Computed values

At4 Cd1 Mg1 (space group I4₁/a) / DFT-LDA / formation energy referenced to the P42/nmc phases of MgAt₂ and CdAt₂: -2.060 meV atom⁻¹